Simulation summary

Crystal	Symmetry	Method	Remark	Result
LiAlPBr	#160	PET-OMAD-S (machine-learned potential)	-	volume of the unit cell (hexagonal axes) 282.0 Å³; number of atoms in the cell 12; volume per atom 23.50 Å³
Rb2Po5	#12	r2SCAN+rVV10	-	volume of the unit cell 588.6 Å³; number of atoms in the cell 14
In6AlN5Sb2	#160	DFT (r2SCAN)	-	volume of the unit cell (hexagonal axes) 818.4 Å³; number of atoms in the cell 42; volume per atom 19.49 Å³
HfSi5N8	#166	SevenNet-l3i5+D3(BJ) (machine-learned potential)	-	volume of the unit cell (hexagonal axes) 381.2 Å³; number of atoms in the cell 42
Au2TlBi2	I4/mmm	DFT (r2SCAN)	-	volume of the unit cell (Z = 2) 271.3 Å³
In2CCl2	#164	DFT (r2SCAN)	-	volume of the unit cell 101.3 Å³; number of atoms in the cell 5
Pd12Cu3Ge4	#220	DFT (r2SCAN)	-	volume of the unit cell 1097 Å³; number of atoms in the cell 76; volume per atom 14.44 Å³
In5P2As3	Imm2	DFT (PBE)	-	volume of the unit cell 565.9 Å³; number of formula units Z 2
TiNiGe	#62	PET-OMat-S (machine-learned potential)	-	volume of the unit cell (Z = 4) 168.0 Å³
Nb3As2Te2	R3m	r2SCAN+rVV10	-	volume of the unit cell (hexagonal axes) 450.7 Å³; number of formula units Z 3; volume per atom 21.46 Å³
Nb4MoMn	#123	DFT (r2SCAN)	-	volume of the unit cell (Z = 1) 98.16 Å³; volume per atom 16.36 Å³
CsVSb	#129	DFT (PBEsol)	-	volume of the unit cell 215.8 Å³; number of formula units Z 2; volume per atom 35.97 Å³
ordered Hg0.5Zn0.5	#166	DFT (LDA)	doubtful: it relaxed to a cell whose proportions differ from the given one's by over 8%	volume of the unit cell (hexagonal axes, 6 atoms) 110.1 Å³; volume per atom 18.35 Å³
Ba2Sr3(BO3)3Br	#20	DFT (r2SCAN)	-	volume of the unit cell 1146 Å³; number of atoms in the cell 72; volume per atom 15.92 Å³
Mo4SeTe7	#156	r2SCAN+rVV10	-	volume of the unit cell 301.5 Å³; number of formula units Z 1; volume per atom 25.12 Å³
TaWC2	#25	DFT (PBEsol)	-	volume of the unit cell 43.21 Å³; number of formula units Z 1